DFT results

Task: estimate the PBEsol result for monoclinic Rb2Na3Br5 in C2/m, No. 12 (remark: without LO-TO splitting).
Answer: maximum zone-center phonon frequency (no LO-TO splitting) 189 cm⁻¹

Q: What does PET-OMat-S (machine-learned potential) give for tetragonal CaAuHg3 in I4mm, No. 107 (on the lattice of CaAuZn3) (remark: without LO-TO splitting)?
A: The maximum zone-center phonon frequency (no LO-TO splitting) is 254 cm⁻¹.